Computed values

At the r²SCAN level, amorphous Ni44P25Pt16Au15 (remark: a learned potential made the glass; not converged) shows a thermoelectric power at 300 K of -1.4 uV/K.